MACE-MPA-0 (machine-learned potential) gives Ru3Ni in Pmm2 an enthalpy of formation of 0.09 eV atom⁻¹.

OFR2 gives MnFePt2Ni4 in P-4m2 (1 + 1 superlattice) (remark: doubtful: it includes the strain energy of another functional's geometry) an enthalpy of formation of -0.17 eV atom⁻¹.

r²SCAN gives Ba2Ti3Ru4O18 in P21/c an energy separation to the next valence band of the same spin of 0.00 eV.

vdW-DF-cx gives La2Cu in I4/mcm (remark: doubtful: it relaxed to a cell whose proportions differ from the given one's by over 8%) a computed band gap of 0.00 eV.

r²SCAN gives Cr6CoRh5 in Immm a largest on-site spin moment (sphere-integrated) of 2.86 μ_B.

r²SCAN gives VFe2Rh5 in Pbam a V 3d PDOS at EF (states/eV/V atom) of 0.65, a Fe 3d PDOS at EF (states/eV/Fe atom) of 0.27 and a Rh 4d PDOS at EF (states/eV/Rh atom) of 0.39.

GGA-PBEsol predicts that TaNb2N3 in Cm has an enthalpy of formation of -1.33 eV atom⁻¹.

r²SCAN with HSE06 band edges gives a F-for-O substitution (F_O) in Dy2OS2 in P21/c (remark: further charges may be stable) a number of unpaired spins in charge state +1 of 0.00 and a number of unpaired spins in charge state 0 of 1.

r²SCAN predicts that the Ba3Ta2O8 (10-11) surface in R-3m has a surface energy γ of 0.63 J/m2.

HSE gives Ta on Hf's site in monoclinic HfO2 in P21/c a ZPL (h⁺ capture at q = 0) of 4.46 eV, an E_rel (h⁺ capture at q = 0) of 0.91 eV, a mean phonon energy ħω for hole capture at q = 0 of 80 meV, a lower-bound Huang-Rhys factor for capture of a hole by the defect with charge 0 of 11.4, a classical hole capture barrier from the configuration coordinate diagram (initial charge 0) of 3.45 eV and an emission peak energy for radiative hole capture in charge state 0 of 3.55 eV.

r²SCAN predicts that Mg4MnAu5 in P4/mmm (remark: metallic, and in good metals electrons carry most of the heat) has a B/G ratio of 2.77, a longitudinal acoustic velocity of 3.63 km s⁻¹, a transverse sound velocity of 1.79 km s⁻¹, a mean sound speed of 2.01 km s⁻¹, a T_Debye of 232 K and a κ_min of 0.60 W/m·K.

GGA-PBEsol gives Sr2Ga3Al5 in P-4m2 an electrical resistivity at 300 K of 22.5 uOhm cm.